Calculated properties

AgMnF3 in Pm-3m / DFT-LDA / unit cell volume (Z = 1) 62.64 Å³
BaMg10Au2 in Fmmm, orthorhombic / r²SCAN / cell volume (52 atoms) 1213 Å³